Calculated properties

compound  symmetry  functional  result
H$_5$Rb$_3$Zn  I4/mcm  r2SCAN  rms thermal displacement of Rb atoms parallel to c at 298 K 0.167 angstrom; rms thermal displacement of Rb atoms normal to the c axis at 298 K 0.173 angstrom; rms thermal displacement of Zn atoms parallel to c at 298 K 0.129 angstrom; rms thermal displacement of Zn atoms normal to the c axis at 298 K 0.148 angstrom; rms thermal displacement of H atoms parallel to c at 298 K 0.221 angstrom; rms thermal displacement of H atoms normal to the c axis at 298 K 0.227 angstrom
SrCa5Te6  C2/m  r2SCAN+rVV10  rms displacement u$_{rms}$ of Sr along [100] at T = 298 K 0.105 angstrom; RMS atomic displacement (Sr, b axis, 298 K) 0.105 angstrom; rms thermal displacement of Sr atoms parallel to c at 298 K 0.105 angstrom; rms displacement u$_{rms}$ of Ca along [100] at T = 298 K 0.111 angstrom; RMS atomic displacement (Ca, b axis, 298 K) 0.111 angstrom; rms thermal displacement of Ca atoms parallel to c at 298 K 0.111 angstrom
Tl2PbZrS4  C2/c  r2SCAN+rVV10  rms displacement u$_{rms}$ of Tl along [100] at T = 298 K 0.156 angstrom; RMS atomic displacement (Tl, b axis, 298 K) 0.151 angstrom; rms thermal displacement of Tl atoms parallel to c at 298 K 0.151 angstrom; rms displacement u$_{rms}$ of Pb along [100] at T = 298 K 0.136 angstrom; RMS atomic displacement (Pb, b axis, 298 K) 0.117 angstrom; rms thermal displacement of Pb atoms parallel to c at 298 K 0.119 angstrom
melilite-type Ge$_2$MnO$_7$Sr$_2$  -  r2SCAN+U  rms thermal displacement of Sr atoms parallel to c at 298 K 0.100 angstrom; rms thermal displacement of Sr atoms normal to the c axis at 298 K 0.114 angstrom; rms thermal displacement of Mn atoms parallel to c at 298 K 0.107 angstrom; rms thermal displacement of Mn atoms normal to the c axis at 298 K 0.091 angstrom; rms thermal displacement of Ge atoms parallel to c at 298 K 0.077 angstrom; rms thermal displacement of Ge atoms normal to the c axis at 298 K 0.088 angstrom
Fe$_3$MnO$_5$  Cmcm  r2SCAN+U  rms displacement u$_{rms}$ of O along [100] at T = 298 K 0.076 angstrom; RMS atomic displacement (O, b axis, 298 K) 0.076 angstrom; rms thermal displacement of O atoms parallel to c at 298 K 0.077 angstrom
lithium tetrahydroberyllate (Li$_2$BeH$_4$)  P2$_1$/c  r2SCAN  rms displacement u$_{rms}$ of H along [100] at T = 298 K 0.188 angstrom; RMS atomic displacement (H, b axis, 298 K) 0.175 angstrom; rms thermal displacement of H atoms parallel to c at 298 K 0.188 angstrom
perovskite DyO$_3$V  -  r2SCAN+U  rms displacement u$_{rms}$ of Dy along [100] at T = 298 K 0.059 angstrom; RMS atomic displacement (Dy, b axis, 298 K) 0.067 angstrom; rms thermal displacement of Dy atoms parallel to c at 298 K 0.066 angstrom; rms displacement u$_{rms}$ of V along [100] at T = 298 K 0.055 angstrom; RMS atomic displacement (V, b axis, 298 K) 0.056 angstrom; rms thermal displacement of V atoms parallel to c at 298 K 0.057 angstrom
B$_3$Ba$_3$BiO$_9$  R$\bar{3}$  r2SCAN  rms thermal displacement of Ba atoms parallel to c at 298 K 0.089 angstrom; rms thermal displacement of Ba atoms normal to the c axis at 298 K 0.098 angstrom; rms thermal displacement of Bi atoms parallel to c at 298 K 0.103 angstrom; rms thermal displacement of Bi atoms normal to the c axis at 298 K 0.083 angstrom; rms thermal displacement of B atoms parallel to c at 298 K 0.088 angstrom; rms thermal displacement of B atoms normal to the c axis at 298 K 0.099 angstrom
KMnP  P4/nmm  r2SCAN  rms thermal displacement of K atoms parallel to c at 298 K 0.126 angstrom; rms thermal displacement of K atoms normal to the c axis at 298 K 0.124 angstrom; rms thermal displacement of Mn atoms parallel to c at 298 K 0.107 angstrom; rms thermal displacement of Mn atoms normal to the c axis at 298 K 0.089 angstrom; rms thermal displacement of P atoms parallel to c at 298 K 0.107 angstrom; rms thermal displacement of P atoms normal to the c axis at 298 K 0.090 angstrom
double perovskite DyO$_6$SbSr$_2$  -  r2SCAN  rms displacement u$_{rms}$ of Sb along [100] at T = 298 K 0.052 angstrom; RMS atomic displacement (Sb, b axis, 298 K) 0.052 angstrom; rms thermal displacement of Sb atoms parallel to c at 298 K 0.051 angstrom; rms displacement u$_{rms}$ of O along [100] at T = 298 K 0.087 angstrom; RMS atomic displacement (O, b axis, 298 K) 0.091 angstrom; rms thermal displacement of O atoms parallel to c at 298 K 0.089 angstrom
K2ZrO3  Pnma  r2SCAN  rms displacement u$_{rms}$ of K along [100] at T = 298 K 0.140 angstrom; RMS atomic displacement (K, b axis, 298 K) 0.119 angstrom; rms thermal displacement of K atoms parallel to c at 298 K 0.132 angstrom; rms displacement u$_{rms}$ of Zr along [100] at T = 298 K 0.070 angstrom; RMS atomic displacement (Zr, b axis, 298 K) 0.088 angstrom; rms thermal displacement of Zr atoms parallel to c at 298 K 0.093 angstrom
P$_2$Sr$_2$Zn  Ibam  r2SCAN+rVV10  rms displacement u$_{rms}$ of Sr along [100] at T = 298 K 0.105 angstrom; RMS atomic displacement (Sr, b axis, 298 K) 0.098 angstrom; rms thermal displacement of Sr atoms parallel to c at 298 K 0.101 angstrom; rms displacement u$_{rms}$ of Zn along [100] at T = 298 K 0.097 angstrom; RMS atomic displacement (Zn, b axis, 298 K) 0.104 angstrom; rms thermal displacement of Zn atoms parallel to c at 298 K 0.096 angstrom
CsCuS4  P212121  r2SCAN+rVV10  rms displacement u$_{rms}$ of Cs along [100] at T = 298 K 0.169 angstrom; RMS atomic displacement (Cs, b axis, 298 K) 0.160 angstrom; rms thermal displacement of Cs atoms parallel to c at 298 K 0.145 angstrom; rms displacement u$_{rms}$ of Cu along [100] at T = 298 K 0.105 angstrom; RMS atomic displacement (Cu, b axis, 298 K) 0.140 angstrom; rms thermal displacement of Cu atoms parallel to c at 298 K 0.156 angstrom